First-principles data

Compound	Symmetry	System	Method	Remark	Formation energy with Fermi level in mid gap [eV]
wurtzite CdS	#186	substitutional Dy on the Cd site ($\mathrm{Dy_{Cd}}$), growth conditions giving the lowest defect formation energy	r2SCAN+rVV10 with HSE06 band edges	further charges may be stable	0.30
In$_{3}$AsP$_{2}$	#9	interstitial H ($\mathrm{H_{i}}$), growth conditions giving the lowest defect formation energy	r2SCAN+rVV10 with HSE06 band edges	-	1.47
kyanite-type Al$_{2}$GeO$_{5}$	-	native Al interstitial ($\mathrm{Al_{i}}$), growth conditions giving the lowest defect formation energy	r2SCAN with HSE06 band edges	further charges may be stable	3.52
CuAlSeS	I212121	interstitial H, in the growth that favours it most	r2SCAN with HSE06 band edges	-	1.77
delafossite AgRhO$_{2}$	#166	substitutional Cd on the Ag site ($\mathrm{Cd_{Ag}}$), growth conditions giving the lowest defect formation energy	r2SCAN with HSE06 band edges	further charges may be stable	1.26
Rb$_{2}$S$_{2}$	#189	substitutional Cl on the S site ($\mathrm{Cl_{S}}$), 4h site at (1/3, 2/3, 0.18), under growth conditions most favorable to the defect	r2SCAN+rVV10 with HSE06 band edges	further charges may be stable	0.69
Sb4As2Se3	C2/m	Se vacancy, site 4i at 0.19 0 0.81, in the growth that favours it most	r2SCAN+rVV10 with HSE06 band edges	further charges may be stable	0.78
Ga$_{5}$As$_{3}$Se$_{3}$	#25	substitutional O on the As site ($\mathrm{O_{As}}$), 1c site (0.5, 0, 0.25), most favorable growth conditions for this defect	r2SCAN+rVV10 with HSE06 band edges	-	2.19
Ag2InAlTe4	I-4	Al vacancy, in the growth that favours it most	r2SCAN+rVV10 with HSE06 band edges	-	1.41
MgB$_{7}$	#74	substitutional Si on the B site ($\mathrm{Si_{B}}$), Wyckoff site 8h, x = 0, y = 0.14, z = 0.38, growth conditions giving the lowest defect formation energy	r2SCAN with HSE06 band edges	further charges may be stable	1.64
Zr3O3N2	Cm	Al on Zr's site, site 2a at 0.72 0 0.87, in the growth that favours it most	r2SCAN with HSE06 band edges	further charges may be stable	2.06
alpha-SnS	-	substitutional Cl on the S site ($\mathrm{Cl_{S}}$), growth conditions giving the lowest defect formation energy	r2SCAN+rVV10 with HSE06 band edges	further charges may be stable	0.39
LaCuTeS	#14	Te monovacancy ($\mathrm{V_{Te}}$), growth conditions giving the lowest defect formation energy	r2SCAN with HSE06 band edges	further charges may be stable	2.34
BaMg$_{2}$P$_{2}$	#164	substitutional La on the Ba site ($\mathrm{La_{Ba}}$), growth conditions giving the lowest defect formation energy	r2SCAN+rVV10 with HSE06 band edges	-	-0.48
CoNbO4	C2/m	F on O's site, site 4i at 0.14 0 0.03, in equilibrium with the phases into which the crystal would decompose	r2SCAN with HSE06 band edges	further charges may be stable	0.53
YScO$_{2}$Se	#11	O-on-Se antisite defect ($\mathrm{O_{Se}}$), growth conditions giving the lowest defect formation energy	r2SCAN with HSE06 band edges	-	2.15
SrCa3Hf4O12	Pm	Sr vacancy, in the growth that favours it most	r2SCAN with HSE06 band edges	further charges may be stable	0.02
BiAsSe$_{3}$	#160	Se monovacancy ($\mathrm{V_{Se}}$), Wyckoff 3a (0, 0, 0.82), at the chemical potential limit that most favors the defect	r2SCAN+rVV10 with HSE06 band edges	further charges may be stable	0.03
La$_{3}$InO$_{6}$	#36	substitutional N on the O site ($\mathrm{N_{O}}$), Wyckoff 4a (0, 0.47, 0.73), at the chemical potential limit that most favors the defect	r2SCAN with HSE06 band edges	further charges may be stable	2.65
RuAsTe	#14	Te monovacancy ($\mathrm{V_{Te}}$), growth conditions giving the lowest defect formation energy	r2SCAN with HSE06 band edges	further charges may be stable	2.78
wurtzite-stannite Cu$_{2}$CdSiSe$_{4}$	-	substitutional Cr on the Cu site ($\mathrm{Cr_{Cu}}$), growth conditions giving the lowest defect formation energy	r2SCAN with HSE06 band edges	-	1.50
BaGa(BO3)F2	P63/m	S on F's site, in the growth that favours it most	r2SCAN with HSE06 band edges	further charges may be stable	2.39
Cd$_{3}$Te$_{2}$Se	#9	substitutional vanadium on the Cd site, Wyckoff 4a (0, 0.08, 0), at the chemical potential limit that most favors the defect	r2SCAN+rVV10 with HSE06 band edges	-	1.20
Ca$_{2}$VO$_{4}$Cl	#57	vanadium-on-Ca antisite defect, Wyckoff 4d, x = 0.36, y = 0.53, z = 0.25, most favourable chemical potentials for this defect	r2SCAN with HSE06 band edges	-	1.50
monoclinic AlNbO$_{4}$	#12	substitutional N on the O site ($\mathrm{N_{O}}$), 4i site at (0.36, 0, 0.3), under the growth conditions most favorable for the defect	r2SCAN with HSE06 band edges	-	2.41
NaPrO$_{2}$	#141	substitutional N on the O site ($\mathrm{N_{O}}$), growth conditions giving the lowest defect formation energy	r2SCAN with HSE06 band edges	further charges may be stable	1.54
double perovskite Ba$_{2}$ScSbO$_{6}$	-	O monovacancy ($\mathrm{V_{O}}$), growth conditions giving the lowest defect formation energy	r2SCAN with HSE06 band edges	further charges may be stable	1.29